Simulation summary

Within HSE12s, Mg5RhAg (P4/mmm) is found to have a conventional cell volume (Z = 1) of 138.9 Å³. Cd₃STe₃Zn (P3m1) was studied in PBEsol, where its conventional cell volume equals 240.6 Å³ and its number of atoms in the cell equals 8. RhNiCuAl3 (Cmcm) was studied in PBEsol, where its conventional cell volume (Z = 4) equals 309.8 Å³. Ba₂IKO₆ (Fm3̄m) was studied in HSE06, where its conventional cell volume (Z = 4) equals 644.2 Å³. AlAsGa₃N₃ (Pm) was studied in MACE-MPA-0 (machine-learned potential), where its conventional cell volume (Z = 1) equals 111.4 Å³. Within r²SCAN, LaPd₅Sb (lanthanum palladium antimonide) (R3̄) is found to have a conventional cell volume (hexagonal axes, 42 atoms) of 782.0 Å³. CsKMg₂As₂ (cesium potassium magnesium arsenide) (P4mm) was studied in PBEsol, where its conventional cell volume equals 172.3 Å³ and its number of formula units Z equals 1. Br₂Se₂Ta (P1̄) was studied in r²SCAN+rVV10, where its conventional cell volume equals 259.6 Å³, its number of formula units Z equals 2 and its volume per atom equals 25.96 Å³. Sn2SiGe3 (P3m1) was studied in LDA, where its conventional cell volume (Z = 1) equals 154.6 Å³. CdCu₂S₂ (cadmium copper sulfide) (I4/mmm) was studied in r²SCAN, where its conventional cell volume (10 atoms) equals 166.0 Å³. Sr₂Mg₂GaSn intermetallic (P2₁/m) was studied in PBEsol, where its conventional cell volume (Z = 2) equals 339.6 Å³ and its volume per atom equals 28.30 Å³. Ta2CoIrSi2 (P-4m2) was studied in SevenNet-0 (machine-learned potential), where its conventional cell volume (12 atoms) equals 195.4 Å³ and its volume per atom equals 16.29 Å³. Within PBE+D3, BFe₂O₁₂P₃ (P6₃/m) (remark: D3 may have made this false) is found to have a conventional cell volume of 421.2 Å³, a number of atoms in the cell of 36 and a volume per atom of 11.70 Å³. ordered In₀.₅Ga₀.₅Se (C2/m) was studied in PBE+D3(BJ), where its conventional cell volume equals 392.4 Å³, its number of atoms in the cell equals 16 and its volume per atom equals 24.52 Å³. Within PET-OMAD-S (machine-learned potential), NbMo₅ intermetallic (P3̄m1) is found to have a conventional cell volume (6 atoms) of 93.85 Å³. Na₄Li₇MgSn₄ intermetallic (P4̄3m) was studied in r²SCAN, where its conventional cell volume (Z = 1) equals 331.5 Å³. Within SCAN, Sr4V2O4(Se2O5)(SeO3)4 (Fdd2) is found to have a conventional cell volume (Z = 8) of 3905 Å³. Within MS-PBEl, Nb₃Pd₄Si₄ (niobium palladium silicide) (Immm) is found to have a conventional cell volume (Z = 2) of 333.2 Å³. Within PET-OMat-S (machine-learned potential), stannite CdCu₂S₄Sn is found to have a conventional cell volume of 347.3 Å³ and a number of formula units Z of 2. Pd₄In intermetallic (Imma) was studied in HSE06, where its conventional cell volume equals 320.2 Å³, its number of atoms in the cell equals 20 and its volume per atom equals 16.01 Å³. HgS (mercury sulfide) (P6₃/mmc) was studied in PBE+D3(BJ), where its conventional cell volume equals 84.63 Å³ and its number of formula units Z equals 2. Within r²SCANh, Ge₆IrO₂₄TaZn₈ (P1̄) is found to have a conventional cell volume (40 atoms) of 380.8 Å³. BeZn₃S₄ (beryllium zinc sulfide) (P4̄3m) was studied in PBEsol, where its conventional cell volume (8 atoms) equals 143.0 Å³. Rb2WI2Cl4 (I4/mmm) was studied in r²SCAN+U+rVV10, where its conventional cell volume equals 585.9 Å³ and its number of atoms in the cell equals 18. Within mBEEF, ZrTiMoN₃ (zirconium titanium molybdenum nitride) (P312) is found to have a conventional cell volume (Z = 2) of 127.0 Å³ and a volume per atom of 10.58 Å³. Within PBEsol, PtPdSi (platinum palladium silicide) (I4̄m2) is found to have a conventional cell volume (Z = 2) of 90.98 Å³. Co3CuAl4 (P4/mmm) was studied in r²SCAN, where its conventional cell volume equals 93.04 Å³ and its number of atoms in the cell equals 8. Within r²SCAN+rVV10, corundum-type Mg₄O₉Ta₂ (P3̄c1) is found to have a conventional cell volume (30 atoms) of 320.4 Å³. Within r²SCAN, VAu₂N (vanadium gold nitride) (I4/mmm) is found to have a conventional cell volume (8 atoms) of 120.6 Å³. full-Heusler Co₂GeMn was studied in OFR2, where its conventional cell volume (Z = 4) equals 181.0 Å³. Ta₅Sb₄ (tantalum antimonide) (I4/m) was studied in r²SCAN+rVV10, where its conventional cell volume equals 374.2 Å³ and its number of atoms in the cell equals 18. Within PBEsol, Ce₃AlN (cerium aluminum nitride) (Pm3̄m) is found to have a conventional cell volume of 110.2 Å³ and a number of atoms in the cell of 5.